crystal & symmetry & method & result & measured \\
\hline
N$_{2}$Zr & I4/mcm & r²SCAN+rVV10 & density 6.61 g/cm3; signed distance to the hull of all other phases (positive above) 422 meV/atom; cohesive energy per atom 6.24 eV per atom; DOS at E$_{F}$ 0.13 per eV per atom & - \\
In$_{9}$KNi$_{2}$ & P6/mmm & r2SCAN & density 6.88 g/cm3; signed distance to the hull of all other phases (positive above) 10 meV/atom; cohesive energy per atom 2.84 eV per atom; DOS at E$_{F}$ 0.30 per eV per atom & - \\
BiFTe & R$\bar{3}$m & r²SCAN+D4 & density 7.34 g/cm3; signed distance to the hull of all other phases (positive above) 75 meV/atom & - \\
La3CuSiSe7 & P63 & r²SCAN+rVV10 & density 5.81 g/cm3; signed distance to the hull of all other phases (positive above) -58 meV/atom; cohesive energy per atom 5.08 eV per atom & density 5.836 g/cm³ (hexagonal, calculated from X-ray cell) \\
As$_{2}$Au$_{3}$Cs$_{3}$ & P6$_{3}$mc & r²SCAN+rVV10 & density 6.52 g/cm3; signed distance to the hull of all other phases (positive above) 78 meV/atom; cohesive energy per atom 3.00 eV per atom & - \\
F$_{4}$LiNi & Cmm2 & r²SCAN+U & density 3.82 g/cm3 & - \\
K3Nb3O6(BO3)2 & P31m & r2SCAN & density 3.82 g/cm3; signed distance to the hull of all other phases (positive above) -12 meV/atom; cohesive energy per atom 6.16 eV per atom & - \\
Cs$_{2}$Cu$_{7}$Se$_{6}$ & C222 & r2SCAN & density 5.84 g/cm3; cohesive energy per atom 3.38 eV per atom; DOS at E$_{F}$ 0.276 per eV per atom & - \\
Hf3Zr3IrAl2 & P-62m & r2SCAN & density 9.48 g/cm3; cohesive energy per atom 6.12 eV per atom; DOS at E$_{F}$ 1.024 per eV per atom & - \\
NaPd$_{3}$Tl$_{6}$ & P6/mmm & r2SCAN & density 10.89 g/cm3; cohesive energy per atom 2.69 eV per atom; DOS at E$_{F}$ 0.408 per eV per atom & - \\
KP$_{4}$Pt$_{3}$ & P6/mmm & r2SCAN & density 6.74 g/cm3; cohesive energy per atom 4.47 eV per atom; DOS at E$_{F}$ 0.40 per eV per atom & - \\
Cs$_{7}$KPPd & Pm & r2SCAN & density 2.14 g/cm3; signed distance to the hull of all other phases (positive above) 3 meV/atom; cohesive energy per atom 1.48 eV per atom; DOS at E$_{F}$ 0.89 per eV per atom & - \\
MgZr$_{3}$ & Pm$\bar{3}$m & r2SCAN & density 5.51 g/cm3; cohesive energy per atom 4.65 eV per atom; DOS at E$_{F}$ 0.96 per eV per atom & - \\
S$_{4}$SbTa$_{2}$ & R3m & r2SCAN & density 7.08 g/cm3; signed distance to the hull of all other phases (positive above) 31 meV/atom; cohesive energy per atom 5.32 eV per atom; DOS at E$_{F}$ 0.49 per eV per atom & - \\
N$_{6}$TaTh$_{2}$V & P2$_{1}$/c & r2SCAN & density 10.49 g/cm3; signed distance to the hull of all other phases (positive above) 47 meV/atom; cohesive energy per atom 6.88 eV per atom & - \\
GaMnY & P$\bar{6}$2m & PBE & density 5.88 g/cm3; signed distance to the hull of all other phases (positive above) 139 meV/atom; cohesive energy per atom 3.88 eV per atom; DOS at E$_{F}$ 0.81 per eV per atom & - \\